First-principles data

| compound | space group | method | result |
|---|---|---|---|
| rhombohedral Ca2SeAt2 | No. 166 | r2SCAN+rVV10 | number of electrons in occupied 4p states per Se atom 5.4; band center ε_4p − E_VBM of occupied Se states -1.90 eV; number of electrons in occupied 6p states per At atom 5.6; band center ε_6p − E_VBM of occupied At states -1.39 eV |
| trigonal LaScPt2Ga2 | No. 164 | r2SCAN meta-GGA | number of electrons in occupied 5d states per Pt atom 8.9; band center ε_5d − E_F of occupied Pt states -3.54 eV; number of electrons in occupied 4s states per Ga atom 1.2; band center ε_4s − E_F of occupied Ga states -6.67 eV; number of electrons in occupied 4p states per Ga atom 2.3; band center ε_4p − E_F of occupied Ga states -2.76 eV |
| tetragonal MnFeZnGa | No. 119 | r2SCAN meta-GGA | number of electrons in occupied 3d states per Mn atom 5.8; band center ε_3d − E_F of occupied Mn states -2.55 eV; number of electrons in occupied 3d states per Fe atom 6.9; band center ε_3d − E_F of occupied Fe states -2.23 eV; number of electrons in occupied 3d states per Zn atom 9.9; band center ε_3d − E_F of occupied Zn states -7.67 eV |
| cubic HfCoIrGa | No. 216 | r2SCAN meta-GGA | number of electrons in occupied 5d states per Hf atom 3.1; band center ε_5d − E_F of occupied Hf states -3.24 eV; number of electrons in occupied 3d states per Co atom 7.8; band center ε_3d − E_F of occupied Co states -2.20 eV; number of electrons in occupied 5d states per Ir atom 8.0; band center ε_5d − E_F of occupied Ir states -3.33 eV |
| SrZrO3 | C2/m | r2SCAN meta-GGA | number of electrons in occupied 4d states per Zr atom 1.8; band center ε_4d − E_VBM of occupied Zr states -2.69 eV; number of electrons in occupied 2p states per O atom 5.1; band center ε_2p − E_VBM of occupied O states -1.63 eV |
| tetragonal ScMnAu4 | No. 123 | r2SCAN meta-GGA | number of electrons in occupied 3d states per Sc atom 1.9; band center ε_3d − E_F of occupied Sc states -2.89 eV; number of electrons in occupied 3d states per Mn atom 5.5; band center ε_3d − E_F of occupied Mn states -3.36 eV; number of electrons in occupied 5d states per Au atom 9.7; band center ε_5d − E_F of occupied Au states -4.92 eV |
| monoclinic PtAg2Au6 | No. 12 | r2SCAN meta-GGA | number of electrons in occupied 5d states per Pt atom 9.3; band center ε_5d − E_F of occupied Pt states -2.34 eV; number of electrons in occupied 4d states per Ag atom 9.8; band center ε_4d − E_F of occupied Ag states -4.57 eV; number of electrons in occupied 5d states per Au atom 9.8; band center ε_5d − E_F of occupied Au states -4.26 eV |
| orthorhombic Ba3Zn4Ga4 | No. 71 | r2SCAN meta-GGA | number of electrons in occupied 5p states per Ba atom 6.0; band center ε_5p − E_F of occupied Ba states -13.52 eV; number of electrons in occupied 3d states per Zn atom 10; band center ε_3d − E_F of occupied Zn states -7.27 eV; number of electrons in occupied 4s states per Ga atom 1.6; band center ε_4s − E_F of occupied Ga states -5.92 eV |
| rhombohedral Na4In3RuO8 | No. 166 | r2SCAN meta-GGA | number of electrons in occupied 5s states per In atom 0.6; band center ε_5s − E_VBM of occupied In states -6.50 eV; number of electrons in occupied 5p states per In atom 0.7; band center ε_5p − E_VBM of occupied In states -4.96 eV; number of electrons in occupied 4d states per Ru atom 6.3; band center ε_4d − E_VBM of occupied Ru states -2.25 eV |
| monoclinic Zr2FeAs | No. 11 | r2SCAN meta-GGA | number of electrons in occupied 4d states per Zr atom 3.1; band center ε_4d − E_F of occupied Zr states -1.97 eV; number of electrons in occupied 3d states per Fe atom 6.7; band center ε_3d − E_F of occupied Fe states -2.28 eV; number of electrons in occupied 4s states per As atom 1.5; band center ε_4s − E_F of occupied As states -12.00 eV |
| orthorhombic Ti2Co3Ir3 | No. 47 | r2SCAN meta-GGA | number of electrons in occupied 3d states per Ti atom 2.9; band center ε_3d − E_F of occupied Ti states -2.59 eV; number of electrons in occupied 3d states per Co atom 7.7; band center ε_3d − E_F of occupied Co states -2.38 eV; number of electrons in occupied 5d states per Ir atom 8.0; band center ε_5d − E_F of occupied Ir states -3.42 eV |
| TlMoHBr6 | C2 | r2SCAN+U+rVV10 | number of electrons in occupied 6s states per Tl atom 1.7; band center ε_6s − E_VBM of occupied Tl states -4.35 eV; number of electrons in occupied 6p states per Tl atom 1.1; number of electrons in occupied 4d states per Mo atom 4.6; band center ε_4d − E_VBM of occupied Mo states -3.08 eV; number of electrons in occupied 1s states per H atom 0.6 |
| Sc5Mg2Ir2In | P4/mbm | r2SCAN meta-GGA | number of electrons in occupied 3d states per Sc atom 1.9; band center ε_3d − E_F of occupied Sc states -1.85 eV; number of electrons in occupied 5d states per Ir atom 8.2; band center ε_5d − E_F of occupied Ir states -2.89 eV; number of electrons in occupied 5s states per In atom 1.3; band center ε_5s − E_F of occupied In states -5.74 eV |
| triclinic MnV3(PO4)6 | No. 1 | r2SCAN+U | number of electrons in occupied 3d states per Mn atom 4.7; band center ε_3d − E_VBM of occupied Mn states -5.17 eV; number of electrons in occupied 3d states per V atom 2.8; band center ε_3d − E_VBM of occupied V states -4.84 eV; number of electrons in occupied 3p states per P atom 1.0; band center ε_3p − E_VBM of occupied P states -6.16 eV |
| tetragonal GdAu2Si2 | No. 139 | r2SCAN meta-GGA | number of electrons in occupied 5d states per Gd atom 2.2; band center ε_5d − E_F of occupied Gd states -3.10 eV; number of electrons in occupied 4f states per Gd atom 7.1; band center ε_4f − E_F of occupied Gd states -5.89 eV; number of electrons in occupied 5d states per Au atom 9.6; band center ε_5d − E_F of occupied Au states -5.83 eV |
| Rb5Ti2F12 | P1 | r2SCAN+U | number of electrons in occupied 4p states per Rb atom 6.0; band center ε_4p − E_VBM of occupied Rb states -11.60 eV; number of electrons in occupied 3d states per Ti atom 1.8; band center ε_3d − E_VBM of occupied Ti states -5.73 eV; number of electrons in occupied 2p states per F atom 5.7; band center ε_2p − E_VBM of occupied F states -5.87 eV |
| trigonal Na2GeTeO6 | No. 163 | r2SCAN meta-GGA | number of electrons in occupied 5p states per Te atom 1.3; band center ε_5p − E_VBM of occupied Te states -4.63 eV; number of electrons in occupied 2p states per O atom 5.0; band center ε_2p − E_VBM of occupied O states -1.78 eV |
| KGa2VO6 | C2/c | r2SCAN meta-GGA | number of electrons in occupied 3d states per V atom 2.9; band center ε_3d − E_VBM of occupied V states -3.38 eV; number of electrons in occupied 2p states per O atom 4.9; band center ε_2p − E_VBM of occupied O states -2.17 eV |
| monoclinic Mg8Rh2In | No. 12 | r2SCAN meta-GGA | number of electrons in occupied 4d states per Rh atom 9.1; band center ε_4d − E_F of occupied Rh states -2.09 eV; number of electrons in occupied 5s states per In atom 1.7; band center ε_5s − E_F of occupied In states -5.55 eV; number of electrons in occupied 5p states per In atom 3.7; band center ε_5p − E_F of occupied In states -2.18 eV |
| tetragonal HfPt6Sb | No. 123 | r2SCAN meta-GGA | number of electrons in occupied 5d states per Hf atom 2.8; band center ε_5d − E_F of occupied Hf states -4.40 eV; number of electrons in occupied 5d states per Pt atom 9.0; band center ε_5d − E_F of occupied Pt states -3.89 eV; number of electrons in occupied 5s states per Sb atom 1.7; band center ε_5s − E_F of occupied Sb states -10.72 eV |
| rhombohedral BaAu4Ga2Al | No. 166 | r2SCAN meta-GGA | number of electrons in occupied 4p states per Ga atom 2.4; band center ε_4p − E_F of occupied Ga states -3.34 eV; number of electrons in occupied 3p states per Al atom 2.3; band center ε_3p − E_F of occupied Al states -4.76 eV |
| trigonal ZrPd2P2 | No. 164 | r2SCAN meta-GGA | number of electrons in occupied 4d states per Zr atom 3.1; band center ε_4d − E_F of occupied Zr states -3.07 eV; number of electrons in occupied 4d states per Pd atom 9.2; band center ε_4d − E_F of occupied Pd states -3.99 eV; number of electrons in occupied 3p states per P atom 3.7; band center ε_3p − E_F of occupied P states -4.45 eV |
| triclinic C12H15Cl3 | No. 2 | r2SCAN+rVV10 | number of electrons in occupied 2p states per C atom 3.1; number of electrons in occupied 1s states per H atom 0.7; band center ε_1s − E_VBM of occupied H states -5.12 eV; number of electrons in occupied 3p states per Cl atom 5.2; band center ε_3p − E_VBM of occupied Cl states -2.55 eV |
| orthorhombic YZn6Ga6 | No. 71 | r2SCAN meta-GGA | number of electrons in occupied 4d states per Y atom 2.5; band center ε_4d − E_F of occupied Y states -2.86 eV; number of electrons in occupied 3d states per Zn atom 9.9; band center ε_3d − E_F of occupied Zn states -8.21 eV; number of electrons in occupied 4s states per Ga atom 1.4; band center ε_4s − E_F of occupied Ga states -6.46 eV |
| tetragonal Sr2NiIr3Sn4 | No. 115 | r2SCAN meta-GGA | number of electrons in occupied 3d states per Ni atom 9.0; band center ε_3d − E_F of occupied Ni states -1.61 eV; number of electrons in occupied 5d states per Ir atom 8.3; band center ε_5d − E_F of occupied Ir states -2.51 eV; number of electrons in occupied 5s states per Sn atom 1.5; band center ε_5s − E_F of occupied Sn states -7.95 eV |
| SrP2O6 | P21 | r2SCAN meta-GGA | number of electrons in occupied 3p states per P atom 1.1; band center ε_3p − E_VBM of occupied P states -5.29 eV; number of electrons in occupied 2p states per O atom 5.0; band center ε_2p − E_VBM of occupied O states -2.39 eV |
| Y2ScCu6 | P6/mmm | r2SCAN meta-GGA | number of electrons in occupied 4d states per Y atom 2.3; band center ε_4d − E_F of occupied Y states -2.42 eV; number of electrons in occupied 3d states per Sc atom 1.8; band center ε_3d − E_F of occupied Sc states -1.97 eV; number of electrons in occupied 3d states per Cu atom 9.7; band center ε_3d − E_F of occupied Cu states -3.25 eV |
| rhombohedral Ba2LaBiO6 | No. 148 | r2SCAN meta-GGA | number of electrons in occupied 5p states per Ba atom 5.9; band center ε_5p − E_VBM of occupied Ba states -10.58 eV; number of electrons in occupied 5d states per La atom 1.3; band center ε_5d − E_VBM of occupied La states -1.88 eV; number of electrons in occupied 4f states per La atom 0.3; band center ε_4f − E_VBM of occupied La states -0.91 eV |
| tetragonal CaPd2Al2 | No. 139 | r2SCAN meta-GGA | number of electrons in occupied 4d states per Pd atom 9.4; band center ε_4d − E_F of occupied Pd states -3.76 eV; number of electrons in occupied 3p states per Al atom 2.2; band center ε_3p − E_F of occupied Al states -3.39 eV |
| orthorhombic Ca4NH5 | No. 71 | r2SCAN meta-GGA | number of electrons in occupied 2p states per N atom 4.9; band center ε_2p − E_VBM of occupied N states -0.30 eV; number of electrons in occupied 1s states per H atom 1.6; band center ε_1s − E_VBM of occupied H states -2.41 eV |
| hexagonal Zr4GaC2As | No. 187 | r2SCAN meta-GGA | number of electrons in occupied 4d states per Zr atom 2.9; number of electrons in occupied 4s states per Ga atom 1.3; band center ε_4s − E_F of occupied Ga states -5.70 eV; number of electrons in occupied 4p states per Ga atom 2.2; band center ε_4p − E_F of occupied Ga states -1.70 eV; number of electrons in occupied 2p states per C atom 3.3 |
| Mg3HfZr3 | P63/m | r2SCAN meta-GGA | number of electrons in occupied 5d states per Hf atom 3.1; band center ε_5d − E_F of occupied Hf states -1.37 eV; number of electrons in occupied 4d states per Zr atom 3.4; band center ε_4d − E_F of occupied Zr states -1.27 eV |